{"compound": "trigonal InAl₅P₃Sb₃", "space_group": "P3m1", "system": "+0.8% (0001) biaxial strain", "method": "mBEEF", "total energy per atom referenced to zero strain [meV per atom]": 1.343, "average in-plane normal stress (+ tensile, − compressive) [GPa]": 1.089}
{"compound": "K2NiF4-type SrLaCoO₄", "space_group": "I4mm", "system": "temperature: 300 K", "method": "r²SCAN+U", "cutoff frequency for 50% of the phonon heat transport [cm-1]": 68, "cutoff frequency for 90% of the phonon heat transport [cm-1]": 247}
{"compound": "Ti4CrC5", "space_group": "R-3m", "method": "r²SCAN", "logarithmic volume derivative of the magnetic moment": 1.64, "bulk modulus under hydrostatic loading [GPa]": 262}
{"compound": "CuCd2InS4", "space_group": "I-42m", "method": "r²SCAN", "shear modulus [GPa]": 21, "modulus of elasticity in tension [GPa]": 58}